First-principles data

When Bi<sub>3</sub>PtTe (P2<sub>1</sub>/m) is calculated with r2SCAN+rVV10, the states at the Fermi level per eV per atom of its element (Pt 5d) is 0.12, the states at the Fermi level per eV per atom of its element (Bi 6s) is 0.019, the states at the Fermi level per eV per atom of its element (Bi 6p) is 0.26, the states at the Fermi level per eV per atom of its element (Te 5s) is 0.011 and the states at the Fermi level per eV per atom of its element (Te 5p) is 0.41.
We ran r²SCAN on La3Rh2(CN)2N (I4/mmm) and found that its states at the Fermi level per eV per atom of its element (La 5d) is 0.30, its states at the Fermi level per eV per atom of its element (La 4f) is 0.053, its states at the Fermi level per eV per atom of its element (Rh 4d) is 0.30, its states at the Fermi level per eV per atom of its element (C 2p) is 0.11 and its states at the Fermi level per eV per atom of its element (N 2p) is 0.053.
We ran r²SCAN on Ca2MgPt3Zn4 (P-4m2) and found that its states at the Fermi level per eV per atom of its element (Ca 3d) is 0.32, its states at the Fermi level per eV per atom of its element (Pt 5d) is 0.17 and its states at the Fermi level per eV per atom of its element (Zn 3d) is 0.007.
We ran r2SCAN+rVV10 on Ni<sub>3</sub>SrBa (P3m1) and found that its states at the Fermi level per eV per atom of its element (Ba 5d) is 0.43, its states at the Fermi level per eV per atom of its element (Sr 4d) is 0.36 and its states at the Fermi level per eV per atom of its element (Ni 3d) is 0.64.
We ran r²SCAN on Ir<sub>2</sub>Te<sub>3</sub> (R-3c) and found that its states at the Fermi level per eV per atom of its element (Ir 5d) is 0.075, its states at the Fermi level per eV per atom of its element (Te 5s) is 0.012 and its states at the Fermi level per eV per atom of its element (Te 5p) is 0.023.
We ran r²SCAN on ordered Hf<sub>0.75</sub>Zr<sub>0.25</sub>Mn<sub>2</sub> (R3m) and found that its states at the Fermi level per eV per atom of its element (Hf 5d) is 0.64, its states at the Fermi level per eV per atom of its element (Zr 4d) is 0.70 and its states at the Fermi level per eV per atom of its element (Mn 3d) is 0.44.
When Ru<sub>2</sub>LaCP (Cmcm) is calculated with r²SCAN, the states at the Fermi level per eV per atom of its element (La 5d) is 0.24, the states at the Fermi level per eV per atom of its element (La 4f) is 0.044, the states at the Fermi level per eV per atom of its element (Ru 4d) is 0.50, the states at the Fermi level per eV per atom of its element (C 2p) is 0.11 and the states at the Fermi level per eV per atom of its element (P 3p) is 0.11.
We ran r²SCAN on Mn<sub>8</sub>WTa<sub>3</sub> (P1) and found that its states at the Fermi level per eV per atom of its element (Ta 5d) is 0.87, its states at the Fermi level per eV per atom of its element (W 5d) is 0.83 and its states at the Fermi level per eV per atom of its element (Mn 3d) is 0.75.
We ran r²SCAN on InGa5 (Cmmm) and found that its states at the Fermi level per eV per atom of its element (In 5s) is 0.12, its states at the Fermi level per eV per atom of its element (In 5p) is 0.22, its states at the Fermi level per eV per atom of its element (Ga 4s) is 0.10 and its states at the Fermi level per eV per atom of its element (Ga 4p) is 0.23.
We ran r²SCAN on Mo<sub>12</sub>V<sub>6</sub>Nb (P-1) and found that its states at the Fermi level per eV per atom of its element (Nb 4d) is 0.38, its states at the Fermi level per eV per atom of its element (V 3d) is 0.64 and its states at the Fermi level per eV per atom of its element (Mo 4d) is 0.34.
We ran r²SCAN on Cu<sub>2</sub>HfSc (Fm-3m) and found that its states at the Fermi level per eV per atom of its element (Sc 3d) is 0.82, its states at the Fermi level per eV per atom of its element (Hf 5d) is 1.39 and its states at the Fermi level per eV per atom of its element (Cu 3d) is 0.14.
When FeErB<sub>4</sub> (Pbam) is calculated with r²SCAN, the states at the Fermi level per eV per atom of its element (Er 5d) is 0.15, the states at the Fermi level per eV per atom of its element (Fe 3d) is 0.59 and the states at the Fermi level per eV per atom of its element (B 2p) is 0.092.
We ran r²SCAN on ZrRh5Zn2 (I4/mmm) and found that its states at the Fermi level per eV per atom of its element (Zr 4d) is 0.28, its states at the Fermi level per eV per atom of its element (Rh 4d) is 0.56 and its states at the Fermi level per eV per atom of its element (Zn 3d) is 0.016.
When Rh2SnBi (P-6m2) is calculated with r²SCAN, the states at the Fermi level per eV per atom of its element (Rh 4d) is 0.47, the states at the Fermi level per eV per atom of its element (Sn 5s) is 0.045, the states at the Fermi level per eV per atom of its element (Sn 5p) is 0.30, the states at the Fermi level per eV per atom of its element (Bi 6s) is 0.048 and the states at the Fermi level per eV per atom of its element (Bi 6p) is 0.38.
When Al<sub>5</sub>Co<sub>6</sub>Ge (Cmmm) is calculated with r²SCAN, the states at the Fermi level per eV per atom of its element (Co 3d) is 0.30, the states at the Fermi level per eV per atom of its element (Al 3p) is 0.098, the states at the Fermi level per eV per atom of its element (Ge 4s) is 0.018 and the states at the Fermi level per eV per atom of its element (Ge 4p) is 0.11.
When Fe<sub>2</sub>CaSiC (Cmcm) is calculated with r²SCAN, the states at the Fermi level per eV per atom of its element (Ca 3d) is 0.20, the states at the Fermi level per eV per atom of its element (Fe 3d) is 0.70, the states at the Fermi level per eV per atom of its element (Si 3p) is 0.22 and the states at the Fermi level per eV per atom of its element (C 2p) is 0.20.